DFT results

Formula  Symmetry  Method  Result
PdNi2MnN  P4/mmm, #123  r2SCAN  n(Mn 3d) per atom summed over filled states 5.4; manganese 3d band centre (filled states only, Fermi level at zero) -2.93 eV; n(Ni 3d) per atom summed over filled states 8.7; nickel 3d band centre (filled states only, Fermi level at zero) -1.84 eV; n(Pd 4d) per atom summed over filled states 9.4; palladium 4d band centre (filled states only, Fermi level at zero) -2.84 eV
BaAl2Cl8  P2/c  r2SCAN+rVV10  n(Ba 5p) per atom summed over filled states 6.0; barycentre of the filled part of the Ba 5p band referenced to the valence band edge Ev -10.53 eV; n(Al 3p) per atom summed over filled states 1.5; n(Cl 3p) per atom summed over filled states 5.5; barycentre of the filled part of the Cl 3p band referenced to the valence band edge Ev -1.29 eV
NiNb2Ge2  C2/m, #12  r2SCAN  n(Ge 4p) per atom summed over filled states 2.9; germanium 4p band centre (filled states only, Fermi level at zero) -4.30 eV
NbPt3Al2  P4/mmm  r2SCAN  n(Nb 4d) per atom summed over filled states 4.2; niobium 4d band centre (filled states only, Fermi level at zero) -2.56 eV; n(Pt 5d) per atom summed over filled states 9.0; platinum 5d band centre (filled states only, Fermi level at zero) -4.58 eV; n(Al 3p) per atom summed over filled states 2.2; aluminum 3p band centre (filled states only, Fermi level at zero) -5.45 eV